Computed values

Q: What does r2SCAN+rVV10 give for glassy (In2O3)0.575(SiO2)0.425 (remark: a learned potential made the glass)?
A: The clamped-ion relative permittivity is 3.76 and the static dielectric constant is 12.9.

Q: What does r2SCAN+rVV10 give for glassy B0.7Al0.3O0.88N0.41 (remark: a learned potential made the glass)?
A: The clamped-ion relative permittivity is 2.82 and the static dielectric constant is 5.64.

Task: estimate the r2SCAN+rVV10 result for glassy (Ta2O5)0.267(La2O3)0.26(HfO2)0.473 (remark: a learned potential made the glass).
Answer: clamped-ion relative permittivity 4.22 and static dielectric constant 20.7

Q: What does r2SCAN+rVV10 give for glassy (SiO2)0.519(Al2O3)0.23(B2O3)0.148(P2O5)0.104 (remark: a learned potential made the glass)?
A: The clamped-ion relative permittivity is 2.26 and the static dielectric constant is 4.39.

Q: What does r2SCAN+rVV10 give for glassy (SiO2)0.571(La2O3)0.264(Al2O3)0.164 (remark: a learned potential made the glass)?
A: The clamped-ion relative permittivity is 3.14 and the static dielectric constant is 12.3.

Task: estimate the r2SCAN+rVV10 result for amorphous Ta57Hf29Al14 oxide (remark: a learned potential made the glass).
Answer: clamped-ion relative permittivity 4.08 and static dielectric constant 17.1

Task: estimate the r2SCAN+rVV10 result for glassy Hf0.65Al0.35O0.73N0.73 (remark: a learned potential made the glass).
Answer: clamped-ion relative permittivity 5.33 and static dielectric constant 20.7

Q: What does r2SCAN+rVV10 give for amorphous Hf72W28 oxide (remark: a learned potential made the glass)?
A: The clamped-ion relative permittivity is 4.05 and the static dielectric constant is 15.1.